First-principles data

Calculations on a neutral S vacancy in MgHg3S4 in P-43m (S-rich) with r²SCAN+rVV10 yield a formation enthalpy of 1.83 eV.
With MACE-MPA-0 (machine-learned potential), we obtain for a neutral W antisite on the Mn site (WMn) in WCrMn4 in F-43m (supercell size: 24 atoms, reference: pure elements) (remark: doubtful: the cells may differ in a second way, such as a distortion that only some of them made, so their differences needn't come from the stated change) a formation enthalpy of 0.97 eV.
Calculations on a neutral Nb antisite on the Ta site (NbTa) in ordered Ta0.5Nb1.5C in Pmn2_1 (supercell size: 24 atoms, reference: pure elements) with mBEEF (remark: doubtful: it includes the strain energy of another functional's geometry) yield a formation enthalpy of 0.09 eV.
With MACE-MPA-0 (machine-learned potential), we obtain for a neutral Ni vacancy (VNi) (11-fold site) in Ta2Ni5 in C2/c (28-atom supercell, Ni-rich conditions) a formation enthalpy of 1.79 eV.
With GGA-PBEsol, we obtain for a neutral Sc antisite on the Ni site (ScNi) in Sc3NiCu2 in Cmmm (supercell size: 24 atoms, reference: pure elements) a formation enthalpy of 2.16 eV.
Calculations on a neutral Mg vacancy (VMg) in SrCaMgAs2 in Cmc2_1 (Mg-rich growth conditions) with r²SCAN+rVV10 yield a formation enthalpy of 3.02 eV.
With r²SCAN+U, we obtain for a neutral O vacancy (VO) in K2MnAs2O7 in P-42_1m (O-rich growth conditions) a formation enthalpy of 2.13 eV.
With r²SCAN+SOC, we obtain for a neutral P vacancy in In2PBi in I-42d (32-atom cell, from the pure elements) (remark: doubtful: it includes the strain energy of another functional's geometry) a formation enthalpy of 2.13 eV.
Calculations on a neutral Cu interstitial in CaCuAl in I4/mmm (30-atom cell, from the pure elements) with GGA-PBEsol yield a formation enthalpy of 0.65 eV.
With HSE, we obtain for neutral C in an interstitial position (C_{i}) in CaCu12 in C2/m (26-atom supercell, Ca-rich conditions) (remark: doubtful: it includes the strain energy of another functional's geometry) a formation enthalpy of 2.58 eV.
With MACE-MPA-0 (machine-learned potential), we obtain for a neutral Sb interstitial (Sb_{i}) in Zr10CrSb4As in C2 (supercell size: 32 atoms, reference: pure elements) a formation enthalpy of 2.59 eV.
With HSE, we obtain for a neutral Cr vacancy (14-fold site) in V2Cr3 in I4/mmm (25-atom cell, V-rich) (remark: doubtful: it includes the strain energy of another functional's geometry) a formation enthalpy of 3.53 eV.